formula  symmetry  method  remark  result
BaO  Amm2  r²SCAN  -  net magnetic moment 0.00 μB/formula unit
monoclinic CaCuF$_{6}$  C2/m  r²SCAN  other calculations of this phase find no net moment  total magnetic moment 1.00 μB per formula unit
tetragonal CsNaH$_{2}$  I-42d  r²SCAN  -  total magnetic moment per formula unit 0.00 μB
trigonal Re$_{2}$MoS$_{5}$Te  P3m1  HSE06+D3(BJ)  another spin order may be lower  net magnetic moment per f.u. 1.28 Bohr magnetons
rock-salt YC  -  r²SCAN  -  total magnetic moment per formula unit 0.00 μB
hexagonal ErZnGa  P6$_{3}$mc  r²SCAN  4f moments left out  net moment per formula unit 0.00 μB
TaNb3Fe12  Im-3m  OFR2  another spin order may be lower  magnetic moment per formula unit 12.02 μB
hexagonal FeMg$_{6}$Ge$_{2}$  P-62m  r²SCAN+SOC  another spin order may be lower  total magnetic moment 1.85 μB per formula unit
monoclinic Na$_{7}$Co$_{2}$O$_{6}$  C2/c  HSE06+D3  -  magnetic moment 1.00 μB per formula unit
trigonal K$_{3}$Na$_{3}$MgMn$_{12}$Ga$_{4}$As$_{12}$Te$_{4}$  P-3m1  r²SCAN  -  magnetic moment 0.00 μB per formula unit
cubic La$_{2}$RuPt  Pm-3m  r²SCAN  -  magnetic moment 0.00 μB per formula unit
hexagonal Nb$_{3}$VTe$_{8}$  P-6m2  rVV10  -  magnetic moment 1.09 μB/formula unit
Pb2CoZnO4  P4/mmm  PBE  another spin order may be lower  net magnetic moment 2.02 μB per formula unit
tetragonal K$_{2}$Cu$_{3}$(AsO$_{4}$)$_{3}$  I-4  r²SCAN  the magnetic order is undecided  magnetic moment 4.0 μB per formula unit
tetragonal ScFeAl$_{2}$  P4/mmm  HSE06  another spin order may be lower  total magnetic moment 3.14 μB per formula unit
tetragonal UPS  P4/nmm  LDA  the magnetic order is undecided  net magnetic moment 0.00 μB per formula unit